Computed values

- MgGaAlSeS2Te in P1, #1: PBEsol cell volume V 174.9 Å³, number of atoms in the cell 7
- β-quartz GeO2: PBEsol unit-cell volume 147.4 Å³, number of atoms in the cell 9
- ordered In0.625Ga0.375N in P-4, #81: MACE-MPA-0 (machine-learned potential) unit cell volume (16 atoms) 228.9 Å³
- KBa2Bi3O9 in P-3m1, #164: WC volume of the unit cell 247.3 Å³, number of atoms in the cell 15
- KPF6 in Fm-3m: LDA unit cell volume (32 atoms) 553.7 Å³
- α-NaHg: PET-OMat-S (machine-learned potential) cell volume (16 atoms) 424.9 Å³
- SnCdSi2O6 in C2/c: PBEsol conventional cell volume 513.4 Å³, number of atoms in the cell 40
- Zr3Si4C7 in R3m, #160: HSE06 volume of the conventional unit cell (hexagonal axes) 536.4 Å³, number of atoms in the cell 42
- CuAgZnSnS4 in I-4: LDA unit cell volume (Z = 2) 323.5 Å³
- YAgO2 in P63/mmc: HSE06 cell volume V 114.3 Å³, number of formula units Z 2
- Ta3Nb2Si3C2 in Imm2, #44: optB88-vdW unit cell volume 296.0 Å³, number of atoms in the cell 20, volume per atom 14.80 Å³
- Cs4Pb4I7Cl5 in Pm, #6: PBEsol unit cell volume (20 atoms) 804.6 Å³
- Zr3CuAu3Pb2 in P-62m, #189: PBEsol cell volume (Z = 1) 176.5 Å³
- CrSbF4 in Pmn21: r²SCAN+U unit cell volume (12 atoms) 203.2 Å³
- Sn4PbSeTe4 in R3m, #160: r²SCAN+rVV10 conventional cell volume (hexagonal axes, 30 atoms) 938.6 Å³, volume per atom 31.29 Å³
- LiN3 in C2/m: r²SCAN+rVV10 conventional cell volume 83.28 Å³, number of formula units Z 2